Task: estimate the r2SCAN result for Tl3MnCr2S6 (space group C2/m).
Answer: quadrupole coupling size (Cr) 3.11 MHz and highest NQR line (Cr) 1.56 MHz

Q: What does r2SCAN+rVV10 give for C14H10ClNO2 (space group P-1)?
A: The quadrupole coupling size (Cl) is 70.7 MHz and the highest NQR line (Cl) is 35.4 MHz.